Compound & Symmetry & observed & Functional & Result \\
\hline
MgMn4O8 & Pc & - & r2SCAN+U & energy above hull 61 meV/atom; density 4.31 g/cm³ \\
KPbAcO3 & P21/m & - & r2SCAN+rVV10 & energy above hull 103 meV/atom; cohesive energy 5.00 eV/atom; density 7.22 g/cm³; formation energy with spin-orbit coupling -2.227 eV/atom \\
C24H26Cl2N4O12 & P2/c & - & r2SCAN+rVV10 & energy above hull 183 meV/atom; cohesive energy 4.91 eV/atom; density 1.64 g/cm³ \\
rhombohedral Sr3CaI8 & R-3m & - & r2SCAN+rVV10 & energy above hull 14 meV/atom; cohesive energy 3.55 eV/atom; density 4.12 g/cm³; formation energy with spin-orbit coupling -1.888 eV/atom \\
triclinic Ba4YPu3O12 & P-1 & - & r2SCAN+U & energy above hull 20 meV/atom; density 7.79 g/cm³ \\
monoclinic K3HS2O8 & C2/c & density = 2.59 g/cm³ (monoclinic) & r²SCAN & energy above hull 0.0 meV/atom; cohesive energy 4.25 eV/atom; density 2.62 g/cm³ \\
RbCrP2Se5S2 & C2 & - & r2SCAN+rVV10 & energy above hull 1 meV/atom; cohesive energy 3.43 eV/atom; density 3.76 g/cm³ \\
rhombohedral RbNa2CeCl6 & R3 & - & r2SCAN+U & energy above hull 40 meV/atom; density 2.69 g/cm³ \\
KCuGa2Cl8 & P-3 & - & r2SCAN+rVV10 & energy above hull 28 meV/atom; cohesive energy 3.25 eV/atom; density 2.99 g/cm³ \\
Cs4KAu5 & P4/mmm & - & r²SCAN & energy above hull 12 meV/atom; cohesive energy 2.42 eV/atom; density 6.96 g/cm³; formation energy with spin-orbit coupling -0.290 eV/atom \\
monoclinic CsThSe2Cl & P21/m & - & r2SCAN+rVV10 & energy above hull 63 meV/atom; cohesive energy 4.86 eV/atom; density 4.98 g/cm³; formation energy with spin-orbit coupling -2.095 eV/atom \\
K2NiI2Br2 & Fmmm & - & r2SCAN+U+rVV10 & energy above hull 130 meV/atom; density 3.66 g/cm³; formation energy with spin-orbit coupling -1.115 eV/atom \\
trigonal Tl3NpBr2F6 & P-3m1 & - & r²SCAN & energy above hull 68 meV/atom; cohesive energy 4.01 eV/atom; density 6.62 g/cm³; formation energy with spin-orbit coupling -2.427 eV/atom \\
RbSrI2Br & P4/mmm & - & r2SCAN+rVV10 & energy above hull 105 meV/atom; cohesive energy 3.34 eV/atom; density 3.53 g/cm³; formation energy with spin-orbit coupling -1.895 eV/atom \\
rhombohedral CoIn2SnO6 & R3 & - & r²SCAN & energy above hull 57 meV/atom; cohesive energy 4.65 eV/atom; density 6.96 g/cm³; formation energy with spin-orbit coupling -1.664 eV/atom \\
rhombohedral NaTlAl2Cl8 & R-3 & - & r2SCAN+rVV10 & energy above hull 0.0 meV/atom; cohesive energy 3.64 eV/atom; density 3.02 g/cm³; formation energy with spin-orbit coupling -1.831 eV/atom \\